DFT (r2SCAN) run on Mg3Y3Zn2Al (P-62m) finished: conventional cell volume (Z = 1) = 207.7 Å³
DFT-LDA run on cubic Al4As3P (P-43m, #215) finished: conventional cell volume = 173.7 Å³, number of formula units Z = 1
DFT (r2SCAN) run on La3RhTe2 (I4/mmm) finished: conventional cell volume = 388.4 Å³, number of formula units Z = 2, volume per atom = 32.37 Å³
r2SCAN+rVV10 run on trigonal RbIn2GaI8 (P-3, #147) finished: conventional cell volume = 529.4 Å³, number of atoms in the cell = 12
DFT (PBEsol) run on wurtzite AlP finished: conventional cell volume (Z = 2) = 81.88 Å³
HSE06+D3(BJ) run on IrSeBr (Pmmn) finished: conventional cell volume (6 atoms) = 132.9 Å³
DFT (PBEsol) run on Na2LiN9 (C2/m) finished: conventional cell volume = 312.9 Å³, number of formula units Z = 2, volume per atom = 13.04 Å³
DFT (r2SCAN) run on tetragonal EuRu2P2 (I4/mmm, #139) finished: conventional cell volume (Z = 2) = 174.3 Å³, volume per atom = 17.43 Å³
DFT (PBEsol) run on monoclinic MgSn2 (C2/c, #15) finished: conventional cell volume = 293.3 Å³, number of atoms in the cell = 12, volume per atom = 24.44 Å³
DFT (PBEsol) run on rhombohedral Zn3CdHfO6 (R3m, #160) finished: conventional cell volume (hexagonal axes) = 432.0 Å³, number of atoms in the cell = 33, volume per atom = 13.09 Å³
DFT-LDA run on tetragonal SrZn2AlGe (I4mm, #107) finished: conventional cell volume = 190.2 Å³, number of formula units Z = 2
DFT (r2SCAN) run on monoclinic Mg7Pd (P21/m, #11) finished: conventional cell volume (16 atoms) = 322.9 Å³, volume per atom = 20.18 Å³
r2SCAN+rVV10 run on orthorhombic HfBCl (Cmcm, #63) finished: conventional cell volume (Z = 4) = 196.9 Å³, volume per atom = 16.41 Å³
PBE+D3(BJ) run on hexagonal NbS2 (P63/mmc, #194) finished: conventional cell volume = 108.6 Å³, number of formula units Z = 2, volume per atom = 18.10 Å³
DFT (r2SCAN) run on Ba2Pt3AgIn4 (P-4m2) finished: conventional cell volume (10 atoms) = 250.1 Å³
DFT (PBE) run on rhombohedral LiZrS2 (R3m, #160) finished: conventional cell volume (hexagonal axes) = 219.1 Å³, number of atoms in the cell = 12
rev-vdW-DF2 run on rhombohedral CrSiTe3 (R-3, #148) finished: conventional cell volume (hexagonal axes) = 820.5 Å³, number of formula units Z = 6, volume per atom = 27.35 Å³
DFT (PBE) run on orthorhombic InGaTe2 (I222, #23) finished: conventional cell volume = 494.7 Å³, number of formula units Z = 4
DFT (r2SCAN) run on RaBeSiS4 (I222) finished: conventional cell volume = 350.6 Å³, number of formula units Z = 2
DFT (PBEsol) run on orthorhombic BiF2Cl (Cmcm, #63) finished: conventional cell volume = 271.8 Å³, number of atoms in the cell = 16, volume per atom = 16.99 Å³
DFT (r2SCAN) run on tetragonal V2Al3 (P4/m, #83) finished: conventional cell volume (Z = 2) = 142.5 Å³
r2SCAN+rVV10 run on CsAgCO3 (Ibca) finished: conventional cell volume (48 atoms) = 811.2 Å³, volume per atom = 16.90 Å³
hybrid DFT (HSE06) run on Ti4GaSi (I422) finished: conventional cell volume = 190.1 Å³, number of atoms in the cell = 12, volume per atom = 15.84 Å³
DFT (r2SCAN) run on trigonal Mg4SnSiO8 (P3m1, #156) finished: conventional cell volume = 157.7 Å³, number of formula units Z = 1